{"compound": "orthorhombic indium orthovanadate", "space_group": "Pnc2, no. 30", "method": "PET-MAD-S 1.6 (machine-learned potential)", "unit cell volume [Å³]": 136.6, "number of formula units Z": 2, "volume per atom [Å³]": 11.39}
{"compound": "orthorhombic IrMoSi", "space_group": "Imma, no. 74", "method": "BEEF-vdW", "unit cell volume [Å³]": 172.5, "number of atoms in the cell": 12, "volume per atom [Å³]": 14.38}
{"compound": "tetragonal CuO4Sn3", "space_group": "I4mm, no. 107", "method": "r2SCAN+D3(BJ)", "unit cell volume [Å³]": 268.3, "number of atoms in the cell": 16, "volume per atom [Å³]": 16.77}
{"compound": "rhombohedral lanthanum aluminum oxide", "space_group": "R-3c, no. 167", "method": "DFT-PBEsol", "unit cell volume (hexagonal axes) [Å³]": 323.7, "number of atoms in the cell": 30}
{"compound": "TiPt3Al5", "space_group": "Imm2", "method": "SevenNet-l3i5 (machine-learned potential)", "unit cell volume [Å³]": 321.0, "number of formula units Z": 2, "volume per atom [Å³]": 17.83}
{"compound": "rhombohedral CdHgS5Zn3", "space_group": "R3m, no. 160", "method": "DFT-PBEsol", "unit cell volume (hexagonal axes) [Å³]": 642.3, "number of atoms in the cell": 30, "volume per atom [Å³]": 21.41}
{"compound": "hexagonal B2Ni3Y", "space_group": "P6/mmm, no. 191", "method": "DFT-r2SCAN", "unit cell volume [Å³]": 66.18, "number of atoms in the cell": 6}
{"compound": "Hg2SnCl6", "space_group": "R-3", "method": "r2SCAN+rVV10", "unit cell volume (hexagonal axes) [Å³]": 716.9, "number of formula units Z": 3}
{"compound": "orthorhombic Ga2Rh2Sr", "space_group": "Fddd, no. 70", "method": "DFT-r2SCAN", "unit cell volume [Å³]": 814.0, "number of formula units Z": 8}
{"compound": "RhAuCu4", "space_group": "Pmmm", "method": "DFT-PBEsol", "unit cell volume [Å³]": 77.56, "number of formula units Z": 1}
{"compound": "tetragonal Ag4Ca2Ga3Mg", "space_group": "P-4m2, no. 115", "method": "DFT (LDA)", "unit cell volume [Å³]": 199.4, "number of formula units Z": 1}
{"compound": "trigonal LaO6TaZr", "space_group": "P-31c, no. 163", "method": "r2SCAN+D3(BJ)-ATM", "unit cell volume [Å³]": 257.9, "number of formula units Z": 2}
{"compound": "CuBS2", "space_group": "P-4m2", "method": "r2SCAN+rVV10", "unit cell volume (Z = 1) [Å³]": 55.92}
{"compound": "trigonal F6Li2Te", "space_group": "P-31m, no. 162", "method": "AM05", "unit cell volume (9 atoms) [Å³]": 106.1}
{"compound": "rhombohedral RbS4Y3", "space_group": "R-3m, no. 166", "method": "DFT-r2SCAN", "unit cell volume (hexagonal axes, 24 atoms) [Å³]": 577.0}
{"compound": "monoclinic Bi6CeLa2Sn3", "space_group": "C2/m, no. 12", "method": "DFT-r2SCAN", "unit cell volume [Å³]": 714.6, "number of formula units Z": 2}
{"compound": "trigonal BaHfS6U", "space_group": "P-31c, no. 163", "method": "r2SCAN+rVV10", "unit cell volume (Z = 2) [Å³]": 502.4, "volume per atom [Å³]": 27.91}
{"compound": "tetragonal AuPdPtZn", "space_group": "I4/mmm, no. 139", "method": "PET-OMat-S (machine-learned potential)", "unit cell volume (16 atoms) [Å³]": 249.2}
{"compound": "Ag3Ni2O4", "space_group": "P63/mmc", "method": "DFT-r2SCAN", "unit cell volume (Z = 2) [Å³]": 209.0}
{"compound": "rhombohedral Ga4Ni3Sb", "space_group": "R3m, no. 160", "method": "DFT-r2SCAN", "unit cell volume (hexagonal axes) [Å³]": 363.1, "number of formula units Z": 3, "volume per atom [Å³]": 15.13}
{"compound": "tetragonal Co4Mn3Si", "space_group": "I4/mmm, no. 139", "method": "DFT-r2SCAN", "unit cell volume (16 atoms) [Å³]": 178.9}
{"compound": "orthorhombic AlF8HgLi2", "space_group": "Cmmm, no. 65", "method": "DFT-r2SCAN", "unit cell volume [Å³]": 266.6, "number of atoms in the cell": 24}
{"compound": "monoclinic BiCo2GaO5", "space_group": "P21/c, no. 14", "method": "r2SCAN+U+rVV10", "unit cell volume [Å³]": 400.0, "number of formula units Z": 4}
{"compound": "marcasite-type ruthenium diphosphide", "method": "DFT-PBE", "unit cell volume [Å³]": 88.27, "number of atoms in the cell": 6}
{"compound": "TiRh2", "space_group": "P6422", "method": "DFT-PBE", "unit cell volume (Z = 3) [Å³]": 133.6}
{"compound": "half-Heusler AuSnY", "method": "CHGNet 0.3.0 (machine-learned potential)", "unit cell volume (12 atoms) [Å³]": 308.0}
{"compound": "LaNi3Ag2", "space_group": "Cmmm", "method": "DFT-HSE06", "unit cell volume [Å³]": 202.3, "number of atoms in the cell": 12, "volume per atom [Å³]": 16.86}
{"compound": "monoclinic O3SSi2", "space_group": "C2/m, no. 12", "method": "r2SCAN+rVV10", "unit cell volume [Å³]": 1845, "number of formula units Z": 12}
{"compound": "quartz (silicon dioxide)", "space_group": "P3221, no. 154", "method": "DFT-r2SCAN", "unit cell volume (9 atoms) [Å³]": 113.7}
{"compound": "orthorhombic LaNiSi", "space_group": "Fdd2, no. 43", "method": "SCAN+rVV10", "unit cell volume (24 atoms) [Å³]": 481.2, "volume per atom [Å³]": 20.05}
{"compound": "Ba3STeSe", "space_group": "P2/m", "method": "DFT-PBEsol", "unit cell volume [Å³]": 436.6, "number of formula units Z": 2}
{"compound": "monoclinic As7In8P", "space_group": "Pm, no. 6", "method": "GFN1-xTB (tight binding)", "unit cell volume [Å³]": 446.3, "number of atoms in the cell": 16}